crystal & space group & case & functional & remark & result \\
\hline
NdRu2O5 & Pnma, no. 62 & spin polarisation off & DFT (r2SCAN) & - & density 7.78 g/cm³; states at Fermi level 0.904 per eV per atom \\
Mn2OF3 & Imma, no. 74 & - & r2SCAN+U & - & energy above hull 31 meV/atom; density 4.24 g/cm³ \\
C2H18N8O8P2 & P-1, no. 2 & - & r2SCAN+rVV10 & - & mean Bader basin volume (C) 4.2 Å³; mean Bader basin volume (H) 2.5 Å³; mean Bader basin volume (P) 2.9 Å³; mean Bader basin volume (O) 17.1 Å³; mean Bader basin volume (N) 15.3 Å³ \\
SrPd2Zn2 & I4/mmm, no. 139 & - & DFT (r2SCAN) & - & plasma frequency 4.30 eV; rms Fermi velocity 6.37 ×10⁵ m/s; resistivity times mean free path 19.2 ×10⁻¹⁶ Ω m²; lowest plasma frequency 3.53 eV; highest plasma frequency 4.64 eV; resistivity times mean free path along best axis 17.5 ×10⁻¹⁶ Ω m² \\
C11H19NO5 & P21, no. 4 & - & r2SCAN+rVV10 & - & energy above hull 145 meV/atom; cohesive energy 4.51 eV/atom; density 1.38 g/cm³ \\
InTe & R3m, no. 160 & Sb atom occupying a Te lattice site (SbTe), 3a site at (0, 0, 0.49) & r2SCAN+rVV10 with HSE06 band edges & - & transition level above valence band (0/-1) 0.03 eV; transition level below conduction band (0/-1) 0.99 eV \\
KPt6AgB2 & P6/mmm, no. 191 & - & DFT (r2SCAN) & - & interband ε2 (3 eV) 9.4; interband ε2 (5 eV) 5.7 \\
BaMg9Ag3 & C2/m, no. 12 & - & DFT (r2SCAN) & - & width of hyperbolic range 0.00 eV; mean interband ε2 from 800 to 2500 nm 51 \\
Tl2PtI4Br2 & C2/m, no. 12 & - & r2SCAN+rVV10 shifted to the HSE06 gap & - & calculated onset above band gap 0.55 eV; onset of direct absorption at 10 per μm 2.19 eV; direct absorption at 589 nm 8.2 per μm; efficiency of an ideal solar cell 0.5 μm thick by direct absorption 17.2 % \\
Li(O2)4 & P2/m & (010) surface, ending in half a plane of O over 2 O and LiO2 & r2SCAN+rVV10 & - & outer atoms move out from slab middle (O) -0.10 Å \\
Eu2Rh5B4 & Fmmm & - & DFT (r2SCAN) & - & states at the Fermi level 0.46 per eV per atom \\
Ga2S3 & R-3m, no. 166 & electrons in the conduction band & r2SCAN + spin-orbit coupling & The undoped crystal's own electrons and holes change the coefficient by 10 μV/K or more up to 10¹⁸ per cm³ at 600 K and up to 10¹⁹ at 900 K, and the second set's often at heavier doping and lower temperature too. Those values hang on the gap, and on giving electrons and holes the same relaxation time. r2SCAN usually makes a gap too narrow & Seebeck coefficient at 300 K (doping 1e+18 per cm³) -428 μV/K; Seebeck coefficient at 300 K (doping 1e+19 per cm³) -236 μV/K; Seebeck coefficient at 300 K (doping 1e+20 per cm³) -83 μV/K; Seebeck coefficient at 300 K (doping 1e+21 per cm³) -27 μV/K \\